Simulation summary

Formula, Space group, System, Method, Remark, Result
pyrochlore La2Sn2O7, -, "temperature: 300, grain: 20", HSE06, -, lattice thermal conductivity in its best direction at 300 K by the Boltzmann equation in HSE06 6.55 W/(m K); mean lattice thermal conductivity with one isotope of each element at 300 K by the Boltzmann equation in HSE06 6.57 W/(m K); share of the heat-carrying phonons' scattering that is by four-phonon collisions at 300 K by the Boltzmann equation in HSE06 6.0 %; free path beyond which half of the heat is carried at 300 K by the Boltzmann equation in HSE06 115.6 nm; lattice thermal conductivity along a at 300 K by the Boltzmann equation in HSE06 6.55 W/(m K); lattice thermal conductivity along b at 300 K by the Boltzmann equation in HSE06 6.55 W/(m K)
CaFeN, P4/mmm, temperature: 300, HSE06, "without scattering by electrons or spins, k-mesh untested; metallic, and in good metals electrons carry most of the heat; the lattice part leaves out scattering by electrons, so may be too high", lattice thermal conductivity in its best direction at 300 K by the Boltzmann equation in HSE06 65.80 W/(m K); mean lattice thermal conductivity with one isotope of each element at 300 K by the Boltzmann equation in HSE06 35.04 W/(m K); lattice thermal conductivity along a at 300 K by the Boltzmann equation in HSE06 16.22 W/(m K); lattice thermal conductivity along b at 300 K by the Boltzmann equation in HSE06 16.22 W/(m K); lattice thermal conductivity along c at 300 K by the Boltzmann equation in HSE06 65.80 W/(m K)
rhombohedral Ba2Hf7O16, #148, temperature: 300, HSE06, -, lattice thermal conductivity in its best direction at 300 K by the Boltzmann equation in HSE06 5.89 W/(m K); mean lattice thermal conductivity with one isotope of each element at 300 K by the Boltzmann equation in HSE06 4.63 W/(m K); share of the heat-carrying phonons' scattering that is by four-phonon collisions at 300 K by the Boltzmann equation in HSE06 7.5 %; free path beyond which half of the heat is carried at 300 K by the Boltzmann equation in HSE06 30.4 nm; lattice thermal conductivity along a at 300 K by the Boltzmann equation in HSE06 3.99 W/(m K); lattice thermal conductivity along b at 300 K by the Boltzmann equation in HSE06 3.99 W/(m K)
CuNbO3, C2/m, -, HSE06, -, lattice thermal conductivity in its best direction at 300 K by the Boltzmann equation in HSE06 4.27 W/(m K); rise in the lattice thermal conductivity in HSE06 at 300 K with one isotope of each element 0.21 %
InAlN2, I-42d, temperature: 300, HSE06, -, lattice thermal conductivity in its best direction at 300 K by the Boltzmann equation in HSE06 60.89 W/(m K); mean lattice thermal conductivity with one isotope of each element at 300 K by the Boltzmann equation in HSE06 59.05 W/(m K); share of the heat-carrying phonons' scattering that is by four-phonon collisions at 300 K by the Boltzmann equation in HSE06 3.0 %; free path beyond which half of the heat is carried at 300 K by the Boltzmann equation in HSE06 427.4 nm; lattice thermal conductivity along a at 300 K by the Boltzmann equation in HSE06 60.89 W/(m K); lattice thermal conductivity along b at 300 K by the Boltzmann equation in HSE06 60.89 W/(m K)
SrCa(O2)2, C2, -, HSE06, -, lattice thermal conductivity in its best direction at 300 K by the Boltzmann equation in HSE06 5.78 W/(m K)
YbS2, Pa-3, temperature: 300, HSE06, -, lattice thermal conductivity in its best direction at 300 K by the Boltzmann equation in HSE06 2.35 W/(m K); mean lattice thermal conductivity with one isotope of each element at 300 K by the Boltzmann equation in HSE06 2.37 W/(m K); share of the heat-carrying phonons' scattering that is by four-phonon collisions at 300 K by the Boltzmann equation in HSE06 23.5 %; free path beyond which half of the heat is carried at 300 K by the Boltzmann equation in HSE06 30.7 nm; lattice thermal conductivity along a at 300 K by the Boltzmann equation in HSE06 2.35 W/(m K); lattice thermal conductivity along b at 300 K by the Boltzmann equation in HSE06 2.35 W/(m K)